Simulation summary

GGA-PBEsol predicts that BiCrF6 [R-3] has a net magnetic moment μ of 0.38 μ_B/atom.